Calculated properties

Compound	Symmetry	Functional	Hole conductivity effective mass (directional harmonic mean) [m0]	VRH shear modulus G [GPa]	Aggregate Young's modulus Y (VRH) [GPa]	Elastic modulus C11 [GPa]	Elastic modulus C12 [GPa]
Mg3AlGaS6	R3m, no. 160	PBEsol	0.817	14.78	41.31	86.91	52.04